Computed values

Formula & Symmetry & Theory & Result \\
\hline
CaTiSiO5 & C2/c & HSE06 & volume of the unit cell (32 atoms) 368.3 Å³ \\
lead(II) oxalate (PbC2O4) & P-1, no. 2 & rev-vdW-DF2 & volume of the unit cell (14 atoms) 184.3 Å³ \\